DFT results

formula	symmetry	theory	remark	result
ZnGaOF3	Pmn21	r2SCAN+rVV10	-	mass per unit volume 5.33 g cm⁻³; decomposition energy (negative if stable) 17 meV/atom; atomisation energy per atom 4.25 eV atom⁻¹
amorphous Fe55P20Hf17B8	-	r²SCAN	a learned potential made the glass	dens. 8.70 g cm⁻³